Crystal	Symmetry	Theory	Result
rocksalt LaO	Fm-3m	r2SCAN	interband ε_2 at 0.5 eV 0.00; interband ε_2 at 0.75 eV 0.00; interband ε_2 at 1 eV 0.00; interband ε_2 at 1.25 eV 0.83; interband ε_2 at 1.5 eV 3.6; interband ε_2 at 2 eV 2.7
tin titanium oxide (SnTiO3)	I4/m	PBEsol	electron effective mass m* 0.90 m_e